{"formula": "S₃TeZr₂", "sg": "No. 12", "case": "at 600 K", "xc": "r2SCAN+rVV10", "frequency at which the normalised accumulated lattice thermal conductivity reaches 50% [cm⁻¹]": 40, "frequency at which the normalised accumulated lattice thermal conductivity reaches 90% [cm⁻¹]": 109}
{"formula": "NTa₃Zn₂", "sg": "No. 213", "xc": "r2SCAN+SOC", "enthalpy of formation [eV atom⁻¹]": -0.61}
{"formula": "BaIn5", "sg": "Cmmm", "xc": "DFT (r2SCAN)", "Ba 5p orbital occupancy per atom": 5.9, "Ba 5p-band center vs. E_F (occupied states) [eV]": -13.67, "In 5s orbital occupancy per atom": 1.4, "In 5s-band center vs. E_F (occupied states) [eV]": -4.67, "In 5p orbital occupancy per atom": 1.9, "In 5p-band center vs. E_F (occupied states) [eV]": -2.73}
{"formula": "BiNiO₆Sr₂", "sg": "No. 87", "case": "at 300 K", "xc": "r2SCAN+U", "frequency at which the normalised accumulated lattice thermal conductivity reaches 50% [cm⁻¹]": 64, "frequency at which the normalised accumulated lattice thermal conductivity reaches 90% [cm⁻¹]": 286}
{"formula": "Co₃Cs₂S₄", "sg": "No. 72", "xc": "DFT (r2SCAN)", "first moment of the normalized cesium partial phonon density of states [cm⁻¹]": 61, "first moment of the normalized cobalt partial phonon density of states [cm⁻¹]": 169, "first moment of the normalized sulfur partial phonon density of states [cm⁻¹]": 232}
{"formula": "RuIrNi2Al4", "sg": "R-3m", "xc": "DFT (PBEsol)", "density of states N(E) averaged over approximately E_F ± 0.4 eV [states/eV per atom]": 0.472}
{"formula": "As₂ClO₁₀Sm₅", "sg": "No. 12", "xc": "DFT (r2SCAN)", "density of states effective mass for electrons [m_e]": 0.85, "effective density of states at the conduction band edge at 300 K [cm^-3]": 2e+19, "energy separation between the two lowest conduction bands [eV]": 0.15, "effective hole mass [m_e]": 5.3, "hole DOS mass m_dh [m_e]": 8.6, "effective density of states in the valence band at 300 K [cm^-3]": 6.3e+20}
{"formula": "Ba₂Ca₂Sr₅", "sg": "No. 12", "xc": "DFT (r2SCAN)", "V_zz(Ba) [×10²¹ V/m²]": 3.57, "asymmetry parameter η of the Ba EFG tensor": 0.83, "magnitude of the Ba quadrupole coupling constant [MHz]": 20.4, "frequency of the uppermost Ba NQR line [MHz]": 11.3}
{"formula": "Al₃GaN₂P₂", "sg": "No. 156", "xc": "MACE-MPA-0 (machine-learned potential)", "enthalpy of formation [eV atom⁻¹]": -0.57}
{"formula": "amorphous Sc0.8Zr0.2O1.6 on GaN", "xc": "dielectric-dependent PBE0", "remark": "a learned potential made the glass", "theoretical insulator band gap [eV]": 5.748}
{"formula": "AgIn₃Zr₁₂", "sg": "No. 123", "xc": "DFT (r2SCAN)", "C11 [GPa]": 142, "C12 [GPa]": 78.5, "C13 [GPa]": 78.4, "C33 [GPa]": 143, "C44 [GPa]": 58.3, "C66 [GPa]": 60.7}
{"formula": "fcc Ag(111) on antifluorite Na₂Te(111)", "xc": "r2SCAN+rVV10", "remark": "this method failed a lab check: work of separation", "W_sep [J/m²]": 0.531}